Simulation summary

| Compound | Functional | Band gap by QSGW with the vertex [eV] | Least direct gap by QSGW with the vertex [eV] | measured |
|---|---|---|---|---|
| chalcopyrite ZnGeP2 | QSGW with the vertex | 2.09 | 2.18 | band gap 2.2 eV, smallest direct gap 2.39 eV (300 K, reflectance spectra) |